Simulation summary

crystal, space group, method, result
TiNiSi2, No. 59, DFT-LDA, cell volume V 101.3 Å³; number of formula units Z 2; volume per atom 12.66 Å³
NaTa2O4Cl3, I4/mmm, r2SCAN+rVV10, cell volume 367.0 Å³; number of formula units Z 2
KZnP, No. 129, DFT (PBEsol), volume of the conventional unit cell 131.3 Å³; number of formula units Z 2; volume per atom 21.88 Å³
beta-strontium carbodiimide, No. 166, SCAN, "conventional cell volume (hexagonal axes, Z = 3) 203.3 Å³"
4H-cadmium diiodide, No. 186, PBE+D3(BJ), unit cell volume (Z = 2) 212.4 Å³; volume per atom 35.40 Å³
CrCo4Rh4, No. 8, MACE-MPA-0 (machine-learned potential), unit cell volume 228.1 Å³; number of atoms in the cell 18; volume per atom 12.67 Å³
CsCl-type YIr, -, DFT (PBE), cell volume 40.40 Å³; number of formula units Z 1
VSeBr, No. 119, r2SCAN meta-GGA, cell volume (Z = 8) 565.4 Å³
Pd2Ag3, No. 166, r2SCAN meta-GGA, "unit cell volume (hexagonal axes, 15 atoms) 243.5 Å³"
BaCd2P2, P-3m1, PET-MAD-S 1.6 (machine-learned potential), unit cell volume (Z = 1) 128.8 Å³
Rb7CrP4, No. 31, DFT (PBE), volume of the conventional unit cell 846.7 Å³; number of formula units Z 2
GdPtSb, F-43m, r2SCAN+rVV10, volume of the unit cell (Z = 4) 287.5 Å³
AgZn5Al4, No. 12, r2SCAN meta-GGA, unit cell volume (Z = 2) 308.0 Å³
SrTi(BO3)2, R-3, r2SCAN meta-GGA, "conventional cell volume (hexagonal axes, Z = 3) 337.8 Å³; volume per atom 11.26 Å³"
wurtzite-stannite Ag2HgSnS4, -, r2SCAN+rVV10, cell volume 388.8 Å³; number of atoms in the cell 16
IrPtTe6, No. 148, r2SCAN meta-GGA, "cell volume (hexagonal axes, Z = 3) 615.6 Å³"
Cs3Ti2CrF12, No. 38, DFT (PBEsol), unit cell volume (Z = 2) 636.3 Å³; volume per atom 17.67 Å³
Li2AlPTe, No. 123, r2SCAN meta-GGA, conventional cell volume (5 atoms) 97.75 Å³; volume per atom 19.55 Å³
Li2TiWO6, No. 146, DFT (PBE), conventional cell volume (hexagonal axes) 308.3 Å³; number of atoms in the cell 30
silicon(IV) selenide (SiSe2), No. 205, r2SCAN meta-GGA, cell volume (Z = 4) 234.0 Å³; volume per atom 19.50 Å³
ScH2(BH4), No. 72, r2SCAN+D4, volume of the unit cell 227.5 Å³; number of atoms in the cell 32; volume per atom 7.110 Å³
La2Si3, No. 44, HSE06 hybrid DFT, cell volume (Z = 2) 248.7 Å³
Pd3In, Pm-3m, vdW-DF2, volume of the unit cell (Z = 1) 72.90 Å³; volume per atom 18.23 Å³
SnGe3C10, No. 160, PET-MAD-S 1.6 (machine-learned potential), unit cell volume (hexagonal axes) 406.1 Å³; number of formula units Z 3